DFT results

At the r2SCAN level, SrPd2Al5 (Immm) shows a number of 4d electrons per palladium atom in filled states of 9.3, an occupied Pd 4d band center relative to the Fermi level of -4.20 eV, a number of 3p electrons per aluminum atom in filled states of 2.2 and an occupied Al 3p band center relative to the Fermi level of -3.19 eV. At the r2SCAN level, Cr2FeC (Pnma) shows a number of 3d electrons per chromium atom in filled states of 5.0, an occupied Cr 3d band center relative to the Fermi level of -2.45 eV, a number of 3d electrons per iron atom in filled states of 6.7, an occupied Fe 3d band center relative to the Fermi level of -2.49 eV, a number of 2p electrons per carbon atom in filled states of 3.5 and an occupied C 2p band center relative to the Fermi level of -5.10 eV. According to r2SCAN+rVV10, C16H18ClNO (P-1) has a number of 2p electrons per carbon atom in filled states of 2.8, a C 2p-band center vs. VBM (occupied states) of -5.36 eV, a number of 1s electrons per hydrogen atom in filled states of 0.7, a H 1s-band center vs. VBM (occupied states) of -5.65 eV, a number of 2p electrons per oxygen atom in filled states of 4.6 and an O 2p-band center vs. VBM (occupied states) of -4.48 eV. According to r2SCAN, Ti3Zn2Ga (Cmmm) has a number of 3d electrons per titanium atom in filled states of 3.1, an occupied Ti 3d band center relative to the Fermi level of -1.65 eV, a number of 3d electrons per zinc atom in filled states of 9.9, an occupied Zn 3d band center relative to the Fermi level of -7.35 eV, a number of 4s electrons per gallium atom in filled states of 1.3 and an occupied Ga 4s band center relative to the Fermi level of -6.99 eV. At the r2SCAN level, AgGaSn (Cm) shows a number of 4d electrons per silver atom in filled states of 9.8, an occupied Ag 4d band center relative to the Fermi level of -5.26 eV, a number of 4s electrons per gallium atom in filled states of 1.3, an occupied Ga 4s band center relative to the Fermi level of -5.94 eV, a number of 4p electrons per gallium atom in filled states of 2.1 and an occupied Ga 4p band center relative to the Fermi level of -4.05 eV. According to r2SCAN, CuAm3GeS7 (P6_3) has a number of 3d electrons per copper atom in filled states of 9.6, an occupied Cu 3d band center relative to the Fermi level of -2.49 eV, a number of 6d electrons per americium atom in filled states of 1.9, a number of 5f electrons per americium atom in filled states of 6.4, an occupied Am 5f band center relative to the Fermi level of -0.78 eV and a number of 4s electrons per germanium atom in filled states of 1.2. At the r2SCAN level, Y5CoRh4 (P4/mmm) shows a number of 4d electrons per yttrium atom in filled states of 2.0, an occupied Y 4d band center relative to the Fermi level of -2.34 eV, a number of 3d electrons per cobalt atom in filled states of 7.8, an occupied Co 3d band center relative to the Fermi level of -1.80 eV, a number of 4d electrons per rhodium atom in filled states of 8.4 and an occupied Rh 4d band center relative to the Fermi level of -2.43 eV. At the r2SCAN level, Y2Ni2Pd (Immm) shows a number of 4d electrons per yttrium atom in filled states of 2.1, an occupied Y 4d band center relative to the Fermi level of -2.34 eV, a number of 3d electrons per nickel atom in filled states of 8.9, an occupied Ni 3d band center relative to the Fermi level of -1.80 eV, a number of 4d electrons per palladium atom in filled states of 9.3 and an occupied Pd 4d band center relative to the Fermi level of -3.19 eV. According to r2SCAN+U, Na2CoGa2O6 (C2/m) has a number of 2p electrons per oxygen atom in filled states of 5.0 and an O 2p-band center vs. VBM (occupied states) of -2.25 eV. At the r2SCAN level, Yb4Mg4Fe3H22 (P-43m) shows a number of 5d electrons per ytterbium atom in filled states of 1.8, an occupied Yb 5d band center relative to the Fermi level of -5.60 eV, a number of 4f electrons per ytterbium atom in filled states of 13.8, an occupied Yb 4f band center relative to the Fermi level of -0.17 eV, a number of 3d electrons per iron atom in filled states of 7.2 and an occupied Fe 3d band center relative to the Fermi level of -2.83 eV. At the r2SCAN+rVV10 level, C12H34Gd2N2O26P4 (P-1) shows a number of 2p electrons per nitrogen atom in filled states of 3.1, a N 2p-band center vs. VBM (occupied states) of -6.46 eV, a number of 1s electrons per hydrogen atom in filled states of 0.5, a H 1s-band center vs. VBM (occupied states) of -5.69 eV, a number of 5d electrons per gadolinium atom in filled states of 1.1 and a Gd 5d-band center vs. VBM (occupied states) of -3.79 eV. According to r2SCAN, Ba(BF4)3 (P6_3/m) has a number of 5p electrons per barium atom in filled states of 6.0, an occupied Ba 5p band center relative to the Fermi level of -8.32 eV, a number of 2p electrons per boron atom in filled states of 0.8, an occupied B 2p band center relative to the Fermi level of -4.17 eV, a number of 2p electrons per fluorine atom in filled states of 5.5 and an occupied F 2p band center relative to the Fermi level of -1.99 eV. According to r2SCAN+rVV10, C24H38N8O8 (P-1) has a number of 2p electrons per nitrogen atom in filled states of 3.7 and a N 2p-band center vs. VBM (occupied states) of -5.67 eV. At the r2SCAN level, CrN (P63/mmc) shows a number of 3d electrons per chromium atom in filled states of 4.4, a Cr 3d-band center vs. VBM (occupied states) of -2.61 eV, a number of 2p electrons per nitrogen atom in filled states of 4.2 and a N 2p-band center vs. VBM (occupied states) of -4.23 eV. At the r2SCAN+U level, NaAgMn2Cl6 (R3) shows a number of 4d electrons per silver atom in filled states of 9.9, an Ag 4d-band center vs. VBM (occupied states) of -1.30 eV, a number of 3d electrons per manganese atom in filled states of 5.2, a Mn 3d-band center vs. VBM (occupied states) of -2.98 eV, a number of 3p electrons per chlorine atom in filled states of 5.7 and a Cl 3p-band center vs. VBM (occupied states) of -2.45 eV. At the r2SCAN+rVV10 level, Sr2Si2Se5 (P2_1/c) shows a number of 3p electrons per silicon atom in filled states of 2.4, a number of 4p electrons per selenium atom in filled states of 4.8 and a Se 4p-band center vs. VBM (occupied states) of -2.11 eV.